We ran HSE06 on C on N's site next to a vacancy of N in wurtzite GaN [P63mc] (remark: shallow levels aren't counted) and found that its most positive stable charge state is 2 e and its min. stable charge state is 0 e.

We ran r2SCAN on orthorhombic Ta3Mn3Ir3Al2Tl [Imm2] (-2.25% biaxial strain in the (001) plane) and found that its lowest ω_opt(Γ) (< 0 if imaginary) is 104.0 cm-1.

When monoclinic EuY2F8 [Cm] is calculated with r2SCAN, the V/N is 13 Å³/atom.

When monoclinic LiNiSi4O10 [P2/c] is calculated with r2SCAN+U, the energy above the hull (EAH) is 71 meV per atom and the ρ is 2.56 g/cm3.